GGA-PBE run on tetragonal ordered Ga0.5Al0.5Sb (#115) finished: volume of the conventional unit cell (8 atoms) = 244.1 Å³
r2SCAN+rVV10 run on alpha-CsSO2F (Pnma) finished: volume of the conventional unit cell = 402.8 Å³, number of formula units Z = 4
PET-OMat-S (machine-learned potential) run on Na2LaBiS4 (P2/m) finished: volume of the conventional unit cell (Z = 1) = 201.0 Å³
r²SCAN run on trigonal HfTi2N3 (#164) finished: volume of the conventional unit cell (Z = 1) = 61.44 Å³
r²SCAN run on monoclinic YSbO4 (#15) finished: volume of the conventional unit cell (24 atoms) = 297.6 Å³
r²SCAN run on tetragonal Np3Ir2Ga9 (#139) finished: volume of the conventional unit cell (Z = 2) = 537.6 Å³, volume per atom = 19.20 Å³
PET-OMat-S+D3(BJ) (machine-learned potential) run on tetragonal Cs2SnCl5Br (#107) finished: volume of the conventional unit cell (18 atoms) = 584.8 Å³
r²SCAN run on hexagonal Zr5Ta (#189) finished: volume of the conventional unit cell = 134.8 Å³, number of atoms in the cell = 6
r²SCAN run on PbSi3C3Sn (Pm) finished: volume of the conventional unit cell (16 atoms) = 257.5 Å³, volume per atom = 16.09 Å³
GGA-PBEsol run on Sr8RhAu2 (C2/m) finished: volume of the conventional unit cell = 864.6 Å³, number of atoms in the cell = 22
rev-vdW-DF2 run on Mg2Si3 (Pnnm) (remark: doubtful: the cell isn't fully relaxed) finished: volume of the conventional unit cell (Z = 2) = 198.1 Å³, volume per atom = 19.81 Å³
r²SCAN run on cubic Ru3OsSi4 (#229) finished: volume of the conventional unit cell = 199.0 Å³, number of atoms in the cell = 16
HSE run on monoclinic ordered Ba0.25Sr0.75PdTe (#5) finished: volume of the conventional unit cell (24 atoms) = 666.9 Å³
HSEsol run on tetragonal ordered BaMg2Zn0.5Cd0.5Au (#99) finished: volume of the conventional unit cell (20 atoms) = 519.7 Å³
r²SCAN run on tetragonal MgPd14Ga (#123) finished: volume of the conventional unit cell = 238.1 Å³, number of formula units Z = 1
GGA-PBEsol run on BaO (P42/mnm) finished: volume of the conventional unit cell (Z = 4) = 211.0 Å³
GGA-PBE run on monoclinic ordered NiGe0.5Si0.5 (#14) finished: volume of the conventional unit cell = 207.8 Å³, number of atoms in the cell = 16
GGA-PBE run on orthorhombic Y4HfZrO10 (#38) finished: volume of the conventional unit cell = 504.4 Å³, number of formula units Z = 2
HSE run on trigonal MgBe2N2 (#164) finished: volume of the conventional unit cell = 37.60 Å³, number of atoms in the cell = 5
r²SCAN run on monoclinic Ag3InS3 (#14) finished: volume of the conventional unit cell (Z = 4) = 613.2 Å³
r²SCAN run on triclinic Mg2CrN3 (#2) finished: volume of the conventional unit cell (12 atoms) = 114.6 Å³
PET-MAD-S 1.6 (machine-learned potential) run on ZrAl3-type Pd3In (#139) finished: volume of the conventional unit cell (Z = 4) = 256.2 Å³
GGA-PBEsol run on orthorhombic CrCu5 (#65) (remark: not the ground state) finished: volume of the conventional unit cell = 141.6 Å³, number of atoms in the cell = 12, volume per atom = 11.80 Å³
rVV10 run on tetragonal Sn3Si (#122) finished: volume of the conventional unit cell = 424.0 Å³, number of formula units Z = 4
GGA-PBEsol run on cubic SnPo (#216) finished: volume of the conventional unit cell (8 atoms) = 372.1 Å³
PET-OMat-S (machine-learned potential) run on hexagonal LaH2F (#191) finished: volume of the conventional unit cell (4 atoms) = 70.83 Å³, volume per atom = 17.71 Å³
r²SCAN run on tetragonal Na2AgPS4 (#82) finished: volume of the conventional unit cell = 352.9 Å³, number of formula units Z = 2
r²SCAN run on monoclinic Zr4Te3Se (#6) finished: volume of the conventional unit cell = 190.2 Å³, number of formula units Z = 1, volume per atom = 23.78 Å³
GGA-PBEsol run on tetragonal In2AsF (#129) finished: volume of the conventional unit cell (8 atoms) = 173.7 Å³, volume per atom = 21.72 Å³
SevenNet-0 (machine-learned potential) run on rhombohedral Sc4Ag2NiAl (#166) finished: volume of the conventional unit cell (hexagonal axes, Z = 3) = 458.8 Å³
GGA-PBE run on cubic SnSiO4 (#216) finished: volume of the conventional unit cell = 549.0 Å³, number of formula units Z = 4
r²SCAN run on tetragonal HfNbCP (#123) finished: volume of the conventional unit cell (4 atoms) = 57.81 Å³, volume per atom = 14.45 Å³